Simulation summary

| Compound | Space group | Method | Remark | Result |
|---|---|---|---|---|
| hexagonal WTi<sub>2</sub>B<sub>6</sub> | P6/mmm | r²SCAN | - | volume of the unit cell 76.59 Å³; number of formula units Z 1 |
| cubic Ga<sub>4</sub>Fe | Im-3m | GGA-PBEsol | doubtful | volume of the unit cell 166.0 Å³; number of atoms in the cell 10 |
| orthorhombic ammonia | P2<sub>1</sub>2<sub>1</sub>2<sub>1</sub> | r²SCAN+D4 | - | volume of the unit cell (16 atoms) 113.4 Å³; volume per atom 7.090 Å³ |
| trigonal aluminum sulfide | P31c | vdW-DF3-opt2 | - | volume of the unit cell (70 atoms) 1403 Å³ |